LDA run on ZrNb2ReS8 in #156 (remark: doubtful) finished: cell volume (12 atoms) = 222.7 Å³, volume per atom = 18.56 Å³
r2SCAN run on L10 titanium monoaluminide finished: cell volume (2 atoms) = 32.11 Å³, volume per atom = 16.06 Å³
HSE06 run on As2Te5 in #43 (remark: doubtful: it relaxed to a cell whose proportions differ from the given one's by over 8%) finished: volume of the conventional unit cell = 2529 Å³, number of atoms in the cell = 56
r2SCANh run on Ti2ON2 in #73 finished: cell volume = 828.8 Å³, number of formula units Z = 16, volume per atom = 10.36 Å³